Computed values

With DFT-r2SCAN, we obtain for KRe7O17(PO4)2 (space group Cm) an energy above the ground-state hull of 8 meV per atom, a cohesive energy of the solid of 5.66 eV/atom, an electronic DOS g(EF) of 0.26 per eV per atom, an unenhanced Sommerfeld coefficient γ of 21.7 mJ/(mol K²), a mass density of 6.45 g/cm^3 and an energy of formation including the spin-orbit interaction of -1.896 eV/atom. With r2SCAN+rVV10, we obtain for amorphous B49N27Si18C6 (mass density 2.467 g cm⁻³) (remark: a learned potential made the glass) a phonon entropy at 300 K of 1.093 k_B per atom and an E_ZPE of 119 meV per atom. Calculations on La2ScZn (space group Imm2) with DFT-r2SCAN yield an energy above the ground-state hull of 56 meV per atom, a cohesive energy of the solid of 3.49 eV/atom, an electronic DOS g(EF) of 1.05 per eV per atom, an unenhanced Sommerfeld coefficient γ of 9.92 mJ/(mol K²) and a mass density of 5.69 g/cm^3. Calculations on MnAl6Sn2 (space group P-62m, hexagonal) with PBEsol+DMFT yield a Sommerfeld coefficient γ of 23.265 mJ/(mol K²). With PET-OMAD-S (machine-learned potential), we obtain for CoGe2 (space group Fm-3m, cubic) a mean coefficient of linear thermal expansion at T = 300 K of 11.90 10⁻⁶/K, a mode-averaged Grüneisen parameter at T = 300 K of 1.643, a Cp at 300 K of 71.40 J/(mol K) and a S(298.15 K) of 93.75 J/(mol K). With DFT-r2SCAN, we obtain for Ba2Ir2Zn (space group Immm) an energy above the ground-state hull of 83 meV per atom, a cohesive energy of the solid of 4.22 eV/atom, an electronic DOS g(EF) of 0.41 per eV per atom, an unenhanced Sommerfeld coefficient γ of 4.85 mJ/(mol K²), a mass density of 9.62 g/cm^3 and an energy of formation including the spin-orbit interaction of -0.258 eV/atom. Calculations on ScMg2 (space group Cmcm, orthorhombic) with DFT-r2SCAN yield an energy above the ground-state hull of 15 meV per atom, a cohesive energy of the solid of 2.50 eV/atom, an electronic DOS g(EF) of 0.82 per eV per atom, an unenhanced Sommerfeld coefficient γ of 5.82 mJ/(mol K²) and a mass density of 2.23 g/cm^3. Calculations on amorphous Ge20Te74Se6 (at.%) with r2SCAN+rVV10 (remark: a learned potential made the glass) yield a phonon entropy at 300 K of 5.81 k_B per atom and an E_ZPE of 19.7 meV per atom. With DFT-r2SCAN, we obtain for Mg4Cu (space group I4/m, tetragonal) an energy above the ground-state hull of 44 meV per atom, a cohesive energy of the solid of 2.16 eV/atom, an electronic DOS g(EF) of 0.30 per eV per atom, an unenhanced Sommerfeld coefficient γ of 3.60 mJ/(mol K²) and a mass density of 2.75 g/cm^3. With PET-OMAD-S (machine-learned potential), we obtain for chalcopyrite CuGaSe2 a mean coefficient of linear thermal expansion at T = 300 K of 8.087 10⁻⁶/K, a mode-averaged Grüneisen parameter at T = 300 K of 0.888, a Cp at 300 K of 95.20 J/(mol K) and a S(298.15 K) of 147.56 J/(mol K). Experimentally, CuGaSe2 (I-42d) has a linear thermal expansion coefficient of 13 10⁻⁶/K (chalcopyrite, along a). With r2SCAN, harmonic, at constant volume, we obtain for GdAuTe2 (space group P-421m) a lattice specific heat at 298 K in the harmonic approximation (r2SCAN) of 98.0 J/(mol K). Calculations on Rh5PtGa4 (space group P4/mmm, tetragonal) with DFT-r2SCAN yield an energy above the ground-state hull of 29 meV per atom, a cohesive energy of the solid of 5.00 eV/atom, an electronic DOS g(EF) of 0.59 per eV per atom, an unenhanced Sommerfeld coefficient γ of 13.9 mJ/(mol K²), a mass density of 11.91 g/cm^3 and an energy of formation including the spin-orbit interaction of -0.571 eV/atom. Calculations on Na2PtSe2 (space group Cmc21) with r2SCAN+rVV10, harmonic yield a r2SCAN ratio of the top to the bottom of the first phonon gap (1 if gapless) of 1, a r2SCAN zero-point vibrational energy of 26.6 meV per atom and a vibrational contribution to the entropy at 298 K using the r²SCAN functional of 187.5 J/(mol K). Calculations on WPd7 (space group I4/mmm, tetragonal) with DFT-r2SCAN yield an energy above the ground-state hull of 48 meV per atom, a cohesive energy of the solid of 4.64 eV/atom, an electronic DOS g(EF) of 0.74 per eV per atom, an unenhanced Sommerfeld coefficient γ of 13.84 mJ/(mol K²), a mass density of 12.94 g/cm^3 and an energy of formation including the spin-orbit interaction of -0.055 eV/atom. With DFT-r2SCAN, we obtain for Pd3Pt4Sn (space group Pmma, orthorhombic) an energy above the ground-state hull of 41 meV per atom, a cohesive energy of the solid of 5.00 eV/atom, an electronic DOS g(EF) of 0.89 per eV per atom, an unenhanced Sommerfeld coefficient γ of 16.80 mJ/(mol K²), a mass density of 16.17 g/cm^3 and an energy of formation including the spin-orbit interaction of -0.202 eV/atom. Calculations on Ta4Nb4Tc (space group I4/mmm, tetragonal) with DFT-r2SCAN yield an energy above the ground-state hull of 10 meV per atom, a cohesive energy of the solid of 7.23 eV/atom, an electronic DOS g(EF) of 1.08 per eV per atom, an unenhanced Sommerfeld coefficient γ of 22.95 mJ/(mol K²), a mass density of 12.59 g/cm^3 and an energy of formation including the spin-orbit interaction of -0.146 eV/atom.